Computed values

r2SCAN gives TaRh2Pt6 (space group P42/mnm) a distance between the nearest rhodium and platinum atoms of 2.69 angstrom, a distance between the nearest tantalum and rhodium atoms of 2.72 angstrom and a distance between the nearest tantalum and platinum atoms of 2.73 angstrom. r2SCAN gives La2FeCo3Si4 (space group P-4m2) a worst-axis ρ0λ of 28.8 ×10⁻¹⁶ Ω m².